Simulation summary

r2SCAN+rVV10 predicts that NbCo3P2 (#139) has an atomic volume of 11.9 A^3/atom.
r2SCAN+U predicts that Mo2O2(PO4)(P2O7) (Cc) has an energy above the convex hull of 10 meV/atom and a density of 2.93 g cm⁻³.
r2SCAN+rVV10 gives EuCuBi (#194) a plasma frequency ωp of 1.54 eV, an RMS Fermi velocity of 3.90 ×10⁵ m/s, a product of electrical resistivity ρ and carrier mean free path λ of 91.3 ×10⁻¹⁶ Ω m², a minimum plasma frequency of 0.81 eV, an ωp,max of 1.79 eV and a product of resistivity and electron mean free path along the most favourable axis of 70.6 ×10⁻¹⁶ Ω m².
r2SCAN + SOC gives Li7Ge2 (#65) (remark: The undoped crystal's own electrons and holes change the coefficient by 10 μV/K or more up to 10²¹ per cm³ at 300 K, up to 10²¹ at 600 K and up to 10²¹ at 900 K, and the second set's often at heavier doping and lower temperature too. Those values, of which some even have their sign reversed, hang on the overlap, and on giving electrons and holes the same relaxation time. r2SCAN can close a real gap. HSE06 gives these bands no gap) an undoped electrical conductivity over relaxation time along the a axis at 300 K of 84 ×10¹⁸ per Ω m s, an undoped electrical conductivity over relaxation time along the a axis at 600 K of 85 ×10¹⁸ per Ω m s, an undoped electrical conductivity over relaxation time along the a axis at 900 K of 85 ×10¹⁸ per Ω m s, a σb/τ (undoped, 300 K) of 29 ×10¹⁸ per Ω m s, a σb/τ (undoped, 600 K) of 30 ×10¹⁸ per Ω m s and a σb/τ (undoped, 900 K) of 32 ×10¹⁸ per Ω m s.
r²SCAN gives Ti3Ge (Pm-3m) a spectral reflectance R(λ) at 450 nm of 53 %, a spectral reflectance R(λ) at 550 nm of 51 %, a spectral reflectance R(λ) at 633 nm of 49 % and a spectral reflectance R(λ) at 650 nm of 48 %.
r²SCAN predicts that Ca8Rh2Pt (#8) has a NN Ca–Rh separation of 2.82 Å and a NN Ca–Pt separation of 2.97 Å.
r²SCAN predicts that CaZn6Ge2 (#123) has a magnitude of the Ge quadrupole coupling constant of 45.8 MHz and a maximum germanium nuclear quadrupole resonance (NQR) frequency of 7.64 MHz.
r²SCAN predicts that Ca2IrAl3 (#166) has a magnitude of the Al quadrupole coupling constant of 6.91 MHz and a maximum aluminum nuclear quadrupole resonance (NQR) frequency of 2.07 MHz.
r2SCAN with HSE06 band edges gives S_i in CdBeS2 (#33) a zero-phonon line for hole capture in charge state -2 of 2.74 eV, a Franck–Condon shift for hole capture at charge -2 of 0.76 eV, a mean phonon energy of the q → q + 1 hole-capture transition with q = -2 of 33 meV, a lower bound on the HR factor for hole capture at charge -2 of 23.1, a ΔEb (classical, nonradiative hole capture, q = -2) of 1.30 eV and a photoluminescence peak energy for radiative recombination of a valence-band hole with the defect in charge state -2 of 1.98 eV.
r2SCAN+rVV10 with HSE06 band edges gives Zr on In's site in Bi3InSn2Se8 (C2/m) (in the growth that favours it most) an E_f(q = +1, EF = E_VBM) of -0.32 eV and an E_f(q = 0, EF = E_VBM) of 0.33 eV.
r²SCAN gives Zr2NbRu5Si2 (P4/mbm) a maximum ρλ over the transport axes of 197 ×10⁻¹⁶ Ω m².
r2SCAN + SOC predicts that free carriers (electrons) in cinnabar-type HgSe (remark: The undoped crystal's own electrons and holes change the coefficient by 10 μV/K or more up to 10¹⁸ per cm³ at 900 K, and the second set's often at heavier doping and lower temperature too. Those values hang on the gap, and on giving electrons and holes the same relaxation time. r2SCAN usually makes a gap too narrow. HSE06 gives these bands a gap of 1.40 eV) has a S (300 K, doping 1e+18 cm⁻³) of -422 uV/K, a S (300 K, doping 1e+19 cm⁻³) of -227 uV/K and a S (300 K, doping 1e+20 cm⁻³) of -64 uV/K.
PBEsol gives Y6C3Se2S (#12) (ε_biax = +1% in the (001) plane) a minimum optical phonon frequency ω_min at the Γ point (imaginary modes negative) of 120.7 cm⁻¹.
r2SCAN+rVV10 predicts that LiCrP2Se6 (C2) has a mean Bader atomic volume of lithium of 3.7 Å3, a mean Bader atomic volume of chromium of 11.0 Å3, a mean Bader atomic volume of phosphorus of 14.6 Å3 and a mean Bader atomic volume of selenium of 30.6 Å3.
a search for hops corrected in HSE06 (with a learned potential, which alone relaxed some or all structures) gives TaVO4 (#109) a HSE06-calculated migration energy Em for 3D diffusion of H_i of 1.046 eV.
r2SCAN+rVV10 gives the cubic MgCu2(100)/orthorhombic dinickel silicide (001) interface an ideal work of separation of 3.42 J m⁻², a closest atomic contact across the interface of 2.34 Å and a Φ(MgCu2) − Φ(Ni2Si) of -0.487 eV.
HSE06 predicts that SrSnS2 (P4/mmm) has a ΔHf of -1.35 eV/atom.
r²SCAN gives Ba3MgPt2O9 (P63/mmc) (remark: may be too low, without LO-TO splitting) a highest phonon frequency ω_max of 722 cm⁻¹.
r²SCAN gives Sc3Ti (#194) an electron count per formula unit in the interstitial region of 0.05.
PET-OMat-S (machine-learned potential) gives Eu2Fe4AsP3 (Amm2) (on the lattice of Eu2Pd4AsP3) a minimum optical phonon frequency ω_min at the Γ point (imaginary modes negative) of 72.36 cm⁻¹.
TASK predicts that Au8Ba2Bi3Sb (#6) has a N(E) within ~0.4 eV of EF of 0.256 states/eV per atom.
MACE-MPA-0 (machine-learned potential) gives In3AlSb3As (Pmm2) a B0 of 44 GPa.
r²SCAN predicts that Au6InGe (#69) has a lattice constant a of 7.208 Å, a b of 7.283 Å, a c-axis lattice parameter of 11.25 Å, a density of 15.40 g cm⁻³ and a ⟨dNN⟩ of 2.801 Å.
r²SCAN predicts that Hf2NbMn9 (#166) has a mean Bader atomic volume of hafnium of 15.4 Å3, a mean Bader atomic volume of niobium of 18.2 Å3 and a mean Bader atomic volume of manganese of 14.8 Å3.
r²SCAN predicts that CaIr2Zn9 (I41/amd) has a 5d orbital population per Ir atom (occupied states) of 8.7, an iridium 5d band centre (filled states only, Fermi level at zero) of -2.61 eV, a 3d orbital population per Zn atom (occupied states) of 10 and a zinc 3d band centre (filled states only, Fermi level at zero) of -7.58 eV.
r2SCAN with HSE06 band edges predicts that H_i in KSi2P3 (#15) has a donor level (0/+) above Ev of 1.64 eV and a donor level (0/+) below Ec of 0.04 eV.
LDA predicts that TiTaNbRh (#216) (in the unit cell of TiTaMoRh) has a calculated band-gap energy of 0.00 eV.
rVV10 predicts that C2H6Hg (#14) (remark: doubtful) has a hole effective mass mh* harmonically averaged over directions of 2.491 m₀.
PBEsol predicts that MgPb3SnS5 (R3m) (-3.6% uniaxial strain along [0001], other dimensions held) has a minimum optical phonon frequency ω_min at the Γ point (imaginary modes negative) of 39.91 cm⁻¹.
r2SCAN+rVV10 predicts that the tetragonal tin monoxide (001)/orthorhombic zinc orthostannate (001) [spinel (100)] interface has an ideal work of separation of 0.56 J m⁻², a closest atomic contact across the interface of 2.63 Å and an interface dipole (ID) of -0.57 eV.
GFN1-xTB (tight binding) predicts that Ga6AlN7 (I-4m2) has a minimum optical phonon frequency ω_min at the Γ point (imaginary modes negative) of 66.72 cm⁻¹.
PBEsol gives MnNiAs (#62) an average phonon-limited current spin polarization of 68 %, a maximum spin polarization of the phonon-limited current over all directions of 71 %, a magnitude of the average transport spin polarization (electron–phonon scattering only) of 68 % and a smallest principal value of the phonon-limited resistivity tensor at 300 K of 26.22 uOhm cm.